First-principles data

| Compound | Symmetry | Functional | Result | experiment |
|---|---|---|---|---|
| Li6CdIn | Amm2 | DFT-r2SCAN | hull distance 13 meV atom⁻¹; cohesive energy E_c 1.84 eV atom⁻¹; DOS at the Fermi level 0.30 per eV per atom; γ_band 5.60 mJ/(mol K²); mass density 3.05 g/cc | - |
| MnGaAl | Amm2, #38 | DFT-r2SCAN | hull distance 59 meV atom⁻¹; cohesive energy E_c 3.39 eV atom⁻¹; DOS at the Fermi level 0.43 per eV per atom; γ_band 3.03 mJ/(mol K²); mass density 5.16 g/cc | - |
| Ca2LaAu | Pnma, #62 | DFT-r2SCAN | hull distance 47 meV atom⁻¹; cohesive energy E_c 3.33 eV atom⁻¹; DOS at the Fermi level 0.89 per eV per atom; γ_band 8.36 mJ/(mol K²); mass density 5.18 g/cc; spin-orbit-corrected formation energy per atom -0.465 eV atom⁻¹ | - |
| V2Co2Pt | P4/mbm, #127 | DFT-r2SCAN | hull distance 84 meV atom⁻¹; cohesive energy E_c 5.14 eV atom⁻¹; DOS at the Fermi level 0.40 per eV per atom; γ_band 4.70 mJ/(mol K²); mass density 11.26 g/cc; spin-orbit-corrected formation energy per atom -0.249 eV atom⁻¹ | - |
| Pd12Cu3Au | P4/mmm, #123 | DFT-r2SCAN | hull distance 2 meV atom⁻¹; cohesive energy E_c 4.08 eV atom⁻¹; DOS at the Fermi level 1.18 per eV per atom; γ_band 44.5 mJ/(mol K²); mass density 11.93 g/cc; spin-orbit-corrected formation energy per atom -0.060 eV atom⁻¹ | - |
| Sr2Pd5Ge3 | Ibam, #72 | DFT-r2SCAN | hull distance 25 meV atom⁻¹; cohesive energy E_c 4.26 eV atom⁻¹; DOS at the Fermi level 0.46 per eV per atom; γ_band 10.9 mJ/(mol K²); mass density 7.70 g/cc | - |
| VCrAlC | R3m | DFT-r2SCAN | hull distance 91 meV atom⁻¹; cohesive energy E_c 5.17 eV atom⁻¹; DOS at the Fermi level 0.55 per eV per atom; γ_band 5.16 mJ/(mol K²); mass density 5.06 g/cc | - |
| Li3MnPu2Se6 | C2/m, #12 | DFT-r2SCAN | hull distance 8 meV atom⁻¹; cohesive energy E_c 3.97 eV atom⁻¹; DOS at the Fermi level 0.51 per eV per atom; γ_band 14.4 mJ/(mol K²); mass density 6.33 g/cc; spin-orbit-corrected formation energy per atom -1.507 eV atom⁻¹ | - |
| Sc3TaMn8 | P1, #1 | DFT-r2SCAN | hull distance 55 meV atom⁻¹; cohesive energy E_c 3.90 eV atom⁻¹; DOS at the Fermi level 0.76 per eV per atom; γ_band 21.4 mJ/(mol K²); mass density 6.58 g/cc; spin-orbit-corrected formation energy per atom -0.074 eV atom⁻¹ | - |
| UNi2Ge2 | I4/mmm, #139 | DFT-r2SCAN | hull distance 13 meV atom⁻¹; cohesive energy E_c 5.03 eV atom⁻¹; DOS at the Fermi level 0.54 per eV per atom; γ_band 6.40 mJ/(mol K²); mass density 10.3 g/cc; spin-orbit-corrected formation energy per atom -0.523 eV atom⁻¹ | Sommerfeld coefficient 39.5 mJ/(mol K²) (ThCr2Si2 type) |
| Rh3Ir2Zn | P4/mmm, #123 | DFT-r2SCAN | hull distance 42 meV atom⁻¹; cohesive energy E_c 5.46 eV atom⁻¹; DOS at the Fermi level 1.07 per eV per atom; γ_band 15.12 mJ/(mol K²); mass density 15.21 g/cc; spin-orbit-corrected formation energy per atom -0.133 eV atom⁻¹ | - |
| WMoMn2P4 | P-6m2, #187 | DFT-r2SCAN | hull distance 1 meV atom⁻¹; cohesive energy E_c 4.77 eV atom⁻¹; DOS at the Fermi level 0.43 per eV per atom; γ_band 8.16 mJ/(mol K²); mass density 7.64 g/cc; spin-orbit-corrected formation energy per atom -0.564 eV atom⁻¹ | - |
| MgPtGe | Pnma | DFT-r2SCAN | hull distance 0.0 meV atom⁻¹; cohesive energy E_c 4.40 eV atom⁻¹; DOS at the Fermi level 0.29 per eV per atom; γ_band 2.04 mJ/(mol K²); mass density 9.51 g/cc; spin-orbit-corrected formation energy per atom -0.628 eV atom⁻¹ | - |
| HfZrRhZn | P4mm, #99 | DFT-r2SCAN | hull distance 81 meV atom⁻¹; cohesive energy E_c 5.29 eV atom⁻¹; DOS at the Fermi level 0.57 per eV per atom; γ_band 5.36 mJ/(mol K²); mass density 10.24 g/cc; spin-orbit-corrected formation energy per atom -0.556 eV atom⁻¹ | - |
| Ag3PdBr6Cl2 | C2/m, #12 | r²SCAN+rVV10 | hull distance 26 meV atom⁻¹; cohesive energy E_c 2.53 eV atom⁻¹; DOS at the Fermi level 0.56 per eV per atom; γ_band 15.7 mJ/(mol K²); mass density 5.33 g/cc | - |
| CoAu6Zn12 | R-3m, #166 | DFT-r2SCAN | hull distance 81 meV atom⁻¹; cohesive energy E_c 2.37 eV atom⁻¹; DOS at the Fermi level 0.23 per eV per atom; γ_band 10.3 mJ/(mol K²); mass density 11.21 g/cc; spin-orbit-corrected formation energy per atom -0.113 eV atom⁻¹ | - |
| Na2Mg2IO6 | C2/m, #12 | DFT-r2SCAN | hull distance 115 meV atom⁻¹; cohesive energy E_c 3.88 eV atom⁻¹; DOS at the Fermi level 0.03 per eV per atom; γ_band 0.8 mJ/(mol K²); mass density 3.91 g/cc; spin-orbit-corrected formation energy per atom -1.701 eV atom⁻¹ | - |
| IrCu8 | I4/mmm | DFT-r2SCAN | hull distance 43 meV atom⁻¹; cohesive energy E_c 4.21 eV atom⁻¹; DOS at the Fermi level 0.41 per eV per atom; γ_band 8.73 mJ/(mol K²); mass density 10.93 g/cc; spin-orbit-corrected formation energy per atom 0.043 eV atom⁻¹ | - |
| CsPtNpS3 | Cmcm, #63 | r²SCAN+rVV10 | hull distance 84 meV atom⁻¹; cohesive energy E_c 4.90 eV atom⁻¹; DOS at the Fermi level 0.31 per eV per atom; γ_band 4.32 mJ/(mol K²); mass density 7.15 g/cc; spin-orbit-corrected formation energy per atom -1.376 eV atom⁻¹ | - |
| ScTi2AlN | P4/mmm, #123 | DFT-r2SCAN | hull distance 72 meV atom⁻¹; cohesive energy E_c 5.41 eV atom⁻¹; DOS at the Fermi level 0.77 per eV per atom; γ_band 9.05 mJ/(mol K²); mass density 4.06 g/cc | - |
| YMg4Al2 | Cmmm, #65 | DFT-r2SCAN | hull distance 112 meV atom⁻¹; cohesive energy E_c 2.73 eV atom⁻¹; DOS at the Fermi level 0.36 per eV per atom; γ_band 5.88 mJ/(mol K²); mass density 2.53 g/cc | - |
| ZrTa2Rh | P4mm, #99 | DFT-r2SCAN | hull distance 107 meV atom⁻¹; cohesive energy E_c 7.09 eV atom⁻¹; DOS at the Fermi level 0.56 per eV per atom; γ_band 5.24 mJ/(mol K²); mass density 12.95 g/cc; spin-orbit-corrected formation energy per atom -0.337 eV atom⁻¹ | - |
| La7As5Te | Cmcm, #63 | r²SCAN+rVV10 | hull distance 39 meV atom⁻¹; cohesive energy E_c 5.33 eV atom⁻¹; DOS at the Fermi level 0.50 per eV per atom; γ_band 15.3 mJ/(mol K²); mass density 6.06 g/cc; spin-orbit-corrected formation energy per atom -1.689 eV atom⁻¹ | - |
| Ta14NbAl | Cmmm, #65 | DFT-r2SCAN | hull distance 39 meV atom⁻¹; cohesive energy E_c 7.62 eV atom⁻¹; DOS at the Fermi level 1.10 per eV per atom; γ_band 41.4 mJ/(mol K²); mass density 15.4 g/cc; spin-orbit-corrected formation energy per atom -0.034 eV atom⁻¹ | - |